Simulation summary

PBEsol gives MgV$_2$O$_6$ (C2/m) (remark: doubtful: a label or description may not fit the structure that was computed) a d$_{min}$(Mg–first shell) of 2.026 Å and a maximum distance from Mg to its first-shell neighbors of 2.184 Å.